Calculated properties

hexagonal lanthanum oxide (space group P-3m1, No. 164) by r2SCAN+rVV10 => volume of the conventional unit cell (5 atoms) 81.20 Å³, volume per atom 16.24 Å³
SrMg2Ti2O7 (space group P1) by SevenNet-0 (machine-learned potential) => cell volume 277.6 Å³, number of formula units Z 2
tetragonal Ta₃Si (space group I-4, No. 82) by r2SCAN => unit cell volume 538.1 Å³, number of atoms in the cell 32
orthorhombic cadmium hydroxide (space group Fdd2, No. 43) by r2SCAN+D4 => unit-cell volume 462.4 Å³, number of atoms in the cell 40, volume per atom 11.56 Å³